Calculated properties

DFT-PBEsol run on InAl3P4 (Amm2) finished: cell volume V = 345.5 Å³, number of formula units Z = 2
r2SCAN-L run on Pt3Cu5 (Cmmm) finished: cell volume V = 214.2 Å³, number of atoms in the cell = 16
DFT-r2SCAN run on V20PdSi4C7 (Cmm2) finished: cell volume V = 709.8 Å³, number of formula units Z = 2, volume per atom = 11.09 Å³
DFT-r2SCAN run on LiNb4O5F (P4/mmm) finished: cell volume V (Z = 1) = 141.1 Å³
PET-OMat-S (machine-learned potential) run on RuPtNi3Al5 (P4mm) finished: cell volume V (10 atoms) = 128.9 Å³
Stillinger-Weber (force field) run on Cd2Zn8Te5SSe4 (Pm) finished: cell volume V (20 atoms) = 523.5 Å³
SevenNet-l3i5 (machine-learned potential) run on LuYAl2O6 (I-42m) finished: cell volume V = 203.0 Å³, number of formula units Z = 2, volume per atom = 10.15 Å³
DFT-PBEsol run on AgGeSiP3 (P1) finished: cell volume V = 119.0 Å³, number of atoms in the cell = 6